Simulation summary

crystal & symmetry & case & functional & remark & result \\
\hline
Ni12RhGe3 & P4/mmm & - & DFT (r2SCAN) & - & Ni 3d orbital occupancy per atom 8.8; EF-referenced center of mass of the occupied Ni 3d partial DOS -2.16 eV; Rh 4d orbital occupancy per atom 8.3; EF-referenced center of mass of the occupied Rh 4d partial DOS -3.31 eV; Ge 4s orbital occupancy per atom 1.5; EF-referenced center of mass of the occupied Ge 4s partial DOS -9.92 eV \\
HfRhIn & Cmcm & - & DFT (r2SCAN) & - & ρλ product along the least favorable axis 32.7 ×10⁻¹⁶ Ω m² \\
NaHgBF4 & C2/m & - & DFT (r2SCAN) & - & E_hull 76 meV atom⁻¹; cohesive energy (E_coh) 4.25 eV atom⁻¹; volumetric mass density 4.71 g/cm3; DFT+SOC formation energy -2.638 eV atom⁻¹ \\
Cr(110)–PtTe2 monolayer interface & - & - & r2SCAN+rVV10 with HSE06 band edges & the sheet didn't stay whole; this method failed a lab check: a barrier's change between two contacts, against spectra & Schottky barrier to the conduction band 1.04 eV; Schottky barrier to the valence band -0.391 eV \\
Ag3Zn & P4/mmm & - & DFT (r2SCAN) & - & Ag 4d partial density of states at the Fermi level per eV per Ag atom 0.040; Zn 3d partial density of states at the Fermi level per eV per Zn atom 0.005 \\
La2Mn2Se5 & Ima2 & - & r2SCAN+rVV10 & - & maximum spin moment within an atomic sphere 4.20 μ_B; ΔE (lowest non-altermagnetic order minus lowest altermagnetic order) -12 meV per magnetic atom \\
BaRh2GeAs & I4mm & under biaxial strain of +3% in the (001) plane & MACE-MPA-0 (machine-learned potential) & - & total energy per atom referenced to zero strain 12.69 meV atom⁻¹; half-trace of the in-plane stress tensor (compression negative) 2.963 GPa \\
In2HfO5 & Pnma & - & DFT (r2SCAN) & - & electron effective mass along the a axis 0.27 m_e; effective electron mass in the b direction 0.28 m_e; electron effective mass along c 0.29 m_e \\
ZrRhAs & P4/nmm & - & PET-OMat-S (machine-learned potential) & - & frequency of the lowest Γ-point optical mode (negative values denote imaginary frequencies) 34.11 cm^-1 \\
Ag3ReI2Br6 & C2/m & - & hybrid DFT (HSE06) & - & theoretical energy gap for one spin direction 1.69 eV \\
Ac2HgF8 & C2/m & - & DFT (r2SCAN) & - & electron DOS effective mass 0.85 m_e; effective density of states in the conduction band at 300 K 2e+19 per cm³; energy of the next conduction band above the lowest one 4.61 eV; mh 13 m_e; valence-band density-of-states effective mass 16 m_e; effective density of states in the valence band at 300 K 1.6e+21 per cm³ \\
Sc4SbTe3 & I4/mmm & - & DFT (r2SCAN) & - & volumetric mass density 5.56 g/cm3; E_hull (compound itself excluded from the hull) 52 meV atom⁻¹; cohesive energy (E_coh) 4.44 eV atom⁻¹; density of states at the Fermi energy 0.58 per eV per atom \\
PtSTe & Pm & - & HSE06+D3(BJ) & - & electronic DOS in a window of about ±0.4 eV centered on the Fermi energy 0.231 states/eV per atom \\
amorphous Ge17Si14Se57Te12 & - & - & r2SCAN+rVV10 & a learned potential made the glass & gravimetric density 3.979 g/cm3; modulus of elasticity 14.9 GPa; mean number of nearest neighbours 2.61; mean bond length 2.382 Å; ΔEf -0.246 eV atom⁻¹ \\
vanadium disulfide (VS2) & R-3m & - & r2SCAN+rVV10 & - & net spin moment 0.33 μB/atom \\
CaCF & C2/m & - & DFT (r2SCAN) & - & effective mass of electrons 0.93 m_e \\